{"formula": "B2 BePd", "sg": "Pm-3m", "xc": "PBEsol", "bulk modulus B0 [GPa]": 193}
{"formula": "SrLiPo3", "sg": "#63", "xc": "r²SCAN+rVV10, for the best-conducting or the mean polarisation", "lowest plasmon energy (best-conducting or mean polarization) [eV]": 2.71}
{"formula": "BiLiS2", "sg": "#166", "xc": "r2SCAN", "static k value": 182.9}
{"formula": "AlNiMn2", "sg": "#123", "xc": "r²SCAN+rVV10", "formation energy [eV atom⁻¹]": -0.31}
{"formula": "GaSe grown at 900 °C and anion share 0.85 with Mg and Te doping concentrations of 10^17.3 and 10^19.5 cm⁻³", "xc": "VASP (PBEsol)", "log10 of the compensating charge concentration in cm⁻³": 17.28}
{"formula": "Cd2SrGe2", "sg": "#139", "xc": "PET-OMAD-S (machine-learned potential)", "single-crystal elastic constant C44 [GPa]": 15.07, "Poisson's ratio (Hill)": 0.343, "vL (polycrystal) [km s⁻¹]": 3.334, "polycrystalline transverse sound velocity [km s⁻¹]": 1.629, "Debye temperature from elastic constants [K]": 190.9}
{"formula": "NbLi2KO4", "sg": "#152", "xc": "r²SCANh", "V/N [A^3/atom]": 13.5}
{"formula": "TlCsO2", "sg": "#160", "xc": "r2SCAN", "total magnetic moment per atom [μB/atom]": 0.00}
{"formula": "MoTi", "sg": "#74", "xc": "PBE", "total magnetic moment per atom [μB/atom]": 0.00}
{"formula": "Tl2O", "case": "neutral Tl vacancy in a sheet, 36-atom cell", "xc": "r2SCAN", "out-of-plane distance between the outermost atoms [angstrom]": 3.182, "average outward relaxation of the first-neighbor shell around the defect [angstrom]": 0.222, "maximum host-atom displacement [angstrom]": 0.224}
{"formula": "MgLi2Ge", "sg": "#216", "xc": "PBE", "V/N [A^3/atom]": 16.8}
{"formula": "PbTa2O6 (lead metatantalate)", "sg": "#162", "xc": "LDA", "Debye temperature from elastic constants [K]": 326.0}